{"compound": "orthorhombic Sn2OIF", "space_group": "Ccc2, No. 37", "method": "r²SCAN", "conventional cell volume [Å³]": 450.0, "number of atoms in the cell": 20}
{"compound": "orthorhombic AgGa", "space_group": "Pmmn, No. 59", "method": "r²SCAN+rVV10", "conventional cell volume [Å³]": 66.60, "number of formula units Z": 2}
{"compound": "PdPt3Si4", "space_group": "I4mm", "method": "PBE", "conventional cell volume [Å³]": 235.5, "number of atoms in the cell": 16, "volume per atom [Å³]": 14.72}
{"compound": "trigonal Ba3ThZr2O9", "space_group": "P321, No. 150", "method": "r²SCAN", "conventional cell volume [Å³]": 241.6, "number of formula units Z": 1, "volume per atom [Å³]": 16.11}
{"compound": "orthorhombic KGaSb4", "space_group": "Pnma, No. 62", "method": "r²SCAN", "conventional cell volume [Å³]": 805.0, "number of formula units Z": 4, "volume per atom [Å³]": 33.54}
{"compound": "trigonal SrRu2O6", "space_group": "P-31m, No. 162", "method": "SOGGA11", "conventional cell volume [Å³]": 131.1, "number of atoms in the cell": 9}
{"compound": "InSb-I", "method": "r²SCAN+rVV10", "conventional cell volume [Å³]": 278.2, "number of formula units Z": 4}
{"compound": "orthorhombic ordered Al0.6In0.4As", "space_group": "Imm2, No. 44", "method": "r²SCAN", "conventional cell volume [Å³]": 498.3, "number of atoms in the cell": 20, "volume per atom [Å³]": 24.91}
{"compound": "trigonal HfMoN2", "space_group": "P-3m1, No. 164", "method": "SevenNet-l3i5 (machine-learned potential)", "conventional cell volume [Å³]": 44.96, "number of atoms in the cell": 4}
{"compound": "trigonal Sr2H2O2ClBr", "space_group": "P3m1, No. 156", "method": "OFR2", "conventional cell volume [Å³]": 150.3, "number of atoms in the cell": 8, "volume per atom [Å³]": 18.78}
{"compound": "tetragonal SnSiC2", "space_group": "P-4m2, No. 115", "method": "PBEsol", "conventional cell volume [Å³]": 52.38, "number of formula units Z": 1, "volume per atom [Å³]": 13.09}
{"compound": "tetragonal Y3Fe2Zn", "space_group": "P4/mmm, No. 123", "method": "MACE-MPA-0 (machine-learned potential)", "remark": "doubtful: it relaxed to a cell whose proportions differ from the given one's by over 8%", "conventional cell volume (6 atoms) [Å³]": 126.7}
{"compound": "cubic Sr2ZrTiO6", "space_group": "Fm-3m, No. 225", "method": "LDA", "conventional cell volume (40 atoms) [Å³]": 500.4}
{"compound": "trigonal Ge6SSeTe4", "space_group": "P-3m1, No. 164", "method": "MACE-MPA-0 (machine-learned potential)", "conventional cell volume (Z = 1) [Å³]": 300.9}
{"compound": "monoclinic Lu2NiGa3", "space_group": "Cm, No. 8", "method": "r²SCAN", "conventional cell volume (12 atoms) [Å³]": 215.0}
{"compound": "trigonal MgHg3SSe3", "space_group": "P3m1, No. 156", "method": "SG4", "conventional cell volume [Å³]": 219.0, "number of atoms in the cell": 8}
{"compound": "tetragonal Eu2ZrTiO6", "space_group": "P4/mmm, No. 123", "method": "MACE-MPA-0 (machine-learned potential)", "conventional cell volume (10 atoms) [Å³]": 135.6}
{"compound": "monoclinic SnHfSiO6", "space_group": "P2, No. 3", "method": "PBEsol", "conventional cell volume (Z = 1) [Å³]": 179.9}
{"compound": "tetragonal GaSn2Bi", "space_group": "I-42d, No. 122", "method": "r²SCAN", "conventional cell volume (Z = 4) [Å³]": 541.3, "volume per atom [Å³]": 33.83}
{"compound": "trigonal CdPdCl6", "space_group": "P-31c, No. 163", "method": "r²SCAN+rVV10", "conventional cell volume (Z = 2) [Å³]": 393.1, "volume per atom [Å³]": 24.57}
{"compound": "rhombohedral In3Al2P3As2", "space_group": "R3m, No. 160", "method": "PBEsol", "conventional cell volume (hexagonal axes) [Å³]": 730.5, "number of formula units Z": 3}
{"compound": "Mo6SnGe", "space_group": "Pm-3", "method": "PBEsol", "conventional cell volume [Å³]": 124.5, "number of formula units Z": 1}
{"compound": "monoclinic TlScW2O8", "space_group": "C2/c, No. 15", "method": "r²SCAN", "conventional cell volume [Å³]": 605.8, "number of atoms in the cell": 48}
{"compound": "rhombohedral MnCrF6", "space_group": "R-3, No. 148", "method": "r²SCAN", "conventional cell volume (hexagonal axes) [Å³]": 285.7, "number of atoms in the cell": 24, "volume per atom [Å³]": 11.90}